First-principles data

DFT (r2SCAN) predicts that VWSi₂ in No. 71 has a unit-cell volume of 650.9 Å³, a number of atoms in the cell of 48 and a volume per atom of 13.56 Å³.
DFT-PBE predicts that In₂GaAl₂Sb₅ in No. 44 has a volume of the conventional unit cell of 650.7 Å³ and a number of formula units Z of 2.
HISS gives UAs₂ in No. 129 (remark: doubtful) a unit-cell volume of 133.4 Å³ and a number of atoms in the cell of 6.
DFT-PBE predicts that LiGaSe₂ in No. 122 has a unit cell volume (Z = 4) of 387.3 Å³.